Calculated properties

crystal; symmetry; system; theory; remark; result
Zn3WN4; Pmn21; -; r2SCAN shifted to the HSE06 gap; -; "onset of direct absorption at 1 per μm 4.30 eV; calculated onset above band gap 0.45 eV; onset of direct absorption at 10 per μm 4.36 eV; direct absorption at 589 nm 0.00 per μm; efficiency of an ideal solar cell 0.5 μm thick by direct absorption 0.0 %"
HgIn2TeS3; P1; -; r2SCAN+rVV10; -; volume 28 Å³ per atom
Cu3Li; Pm-3m, no. 221; -; WC; -; calculated band gap 0.0 eV
MnNi2Cu; I-4m2; -; r2SCAN; -; net moment 0.1 μB per atom
Ir3La2Sb4(100) surface; Pnma, no. 62; terminated by half a plane of La, with Sb beneath; r2SCAN; -; work function 3.1 eV
melt-quenched amorphous ZnGaSnOx (Zn:Ga:Sn = 40:30:30); -; -; r2SCAN+rVV10; a learned potential made the glass; "harmonic heat capacity (500 K) 0.518 J/(g K); harmonic heat capacity (600 K) 0.535 J/(g K)"
Zn2Fe2La4BC; I4/mmm, no. 139; -; MACE-MPA-0 (machine-learned potential); -; lowest optical phonon at the zone centre (negative if imaginary) -55.57 cm⁻¹
C10H14N2O8P2Zn2; P21/c, no. 14; -; r2SCAN+rVV10; -; "elastic constant (C44) 8.0 GPa; elastic constant (C55) 4.8 GPa; elastic constant (C66) 9.5 GPa; elastic constant (C15) 2.0 GPa; elastic constant (C25) 1.0 GPa; elastic constant (C35) 1.6 GPa"
SrAg2Te2; C2/c; -; r2SCAN+rVV10; -; "electrons per atom (filled shells, Ag 4d) 9.9; band centre from the valence band top (filled shells, Ag 4d) -4.12 eV; electrons per atom (filled shells, Te 5s) 1.8; band centre from the valence band top (filled shells, Te 5s) -11.01 eV; electrons per atom (filled shells, Te 5p) 5.1; band centre from the valence band top (filled shells, Te 5p) -2.36 eV"
WMnCa2N4; Pmn21, no. 31; -; r2SCAN; -; "hole mass (along a) 5.5 m_e; hole mass (along c) 13 m_e; hole mass (along b) 21 m_e"
Cu2Cd0.25Mn0.75SnS4; I-42m, no. 121; random solid solution; r2SCAN; -; mean sizes of spin moments in atomic spheres (Mn) 4.16 μB
AuAg5Zn6; C2/m; -; PBEsol; -; bulk modulus 117 GPa
ordered InSe1.25S0.75; Cm, no. 8; Cm order with 52% unlike pairs; HSE06+D3; -; volume 25 Å³ per atom
Cr4NiGaS8; F-43m; -; PET-OMat-S (machine-learned potential); -; volume 17 Å³ per atom
CdRb3H5; I4/mcm, no. 140; on the lattice of Cs3CdH5; HISS; -; calculated smallest direct gap 4.613 eV
MgCa2O3(21-32) surface; P-3m1, no. 164; MgCa2O3-terminated, with MgCa2O3 beneath; r2SCAN; -; surface energy 1.2 J/m²